DFT results

We ran DFT (LDA) on trizirconium tetranitride (Zr3N4) [Fd-3m] and found that its cell volume V is 738.6 Å³, its number of formula units Z is 8 and its volume per atom is 13.19 Å³. When MgCdCo2O4 [R3m] is calculated with PET-OMat-S (machine-learned potential), the cell volume V (hexagonal axes) is 320.7 Å³, the number of formula units Z is 3 and the volume per atom is 13.36 Å³. We ran DFT-r2SCAN on LaPtSi3 [I4mm] and found that its cell volume V is 183.8 Å³ and its number of atoms in the cell is 10. We ran DFT-r2SCAN on chalcopyrite CuTlTe2 and found that its cell volume V (Z = 4) is 503.4 Å³. When copper zinc tin sulfide (Cu2ZnSnS4) [I-4] is calculated with DFT-r2SCAN, the cell volume V (Z = 2) is 317.9 Å³. We ran GFN1-xTB (tight binding) on germanium carbide (GeC) [P42/mnm] and found that its cell volume V is 104.9 Å³, its number of atoms in the cell is 8 and its volume per atom is 13.12 Å³. When Ta2Ni3 [P4/nmm] is calculated with DFT (LDA), the cell volume V (Z = 2) is 128.0 Å³. We ran DFT-r2SCAN on YPt2ZnGa2 [P-3m1] and found that its cell volume V is 105.5 Å³ and its number of formula units Z is 1. We ran DFT-PBEsol on LiBaBi [P63/mmc] and found that its cell volume V (6 atoms) is 192.6 Å³. When Na2MnScS4 [P2/m] is calculated with DFT-r2SCAN, the cell volume V is 154.4 Å³ and the number of atoms in the cell is 8. We ran DFT-r2SCAN on Mg30CdZnO32 [P4/mmm] and found that its cell volume V (Z = 1) is 604.8 Å³ and its volume per atom is 9.450 Å³. When MgHF [I41md] is calculated with PET-MAD-S 1.6 (machine-learned potential), the cell volume V (Z = 8) is 254.7 Å³.